DFT results

| formula | symmetry | method | result |
|---|---|---|---|
| Ga2Al4As5P | P3m1 | GFN1-xTB (tight binding) | cell volume (Z = 1) 266.9 Å³ |
| In5AgSe8 | F-43m | DFT-r2SCAN | unit cell volume (Z = 4) 1487 Å³; volume per atom 26.56 Å³ |
| Mo2V3NbSi2 | Pmm2 | DFT-r2SCAN | unit cell volume 112.3 Å³; number of formula units Z 1 |
| CdZn2Ge3As6 | C2 | DFT-HSE06 | conventional cell volume 566.9 Å³; number of atoms in the cell 24 |
| Zr2SrBaO6 | I-42m | DFT-PBEsol | cell volume V 284.4 Å³; number of formula units Z 2 |
| YAl | Pm-3m | BLYP | unit cell volume (Z = 1) 48.72 Å³; volume per atom 24.36 Å³ |
| AlGaN2 | P3m1 | DFT-PBE | unit cell volume 89.57 Å³; number of formula units Z 2 |
| Y2Ag2Te3Se | P-3m1 | DFT-HSE06 | conventional cell volume 446.0 Å³; number of formula units Z 2; volume per atom 27.88 Å³ |
| GeV3OS4 | Pbam | r2SCAN+rVV10 | unit-cell volume (36 atoms) 589.0 Å³ |
| SnCrF6 | P-1 | DFT-r2SCAN | conventional cell volume 114.4 Å³; number of atoms in the cell 8 |
| AlYO3 | P63cm | DFT-HSE06 | volume of the unit cell 348.6 Å³; number of formula units Z 6 |
| Ba2MnVO6 | I4/mmm | r2SCAN+U | cell volume (20 atoms) 252.6 Å³; volume per atom 12.63 Å³ |